Computed values

| Formula | Symmetry | Functional | Remark | Energy of mixing from Ti4MoIr3 and Hf4MoIr3 in the I4/mmm structure [meV/atom] |
|---|---|---|---|---|
| Hf2Ti2MoIr3 | F222 | SG4 | doubtful: it includes the strain energy of another functional's geometry | 34.79 |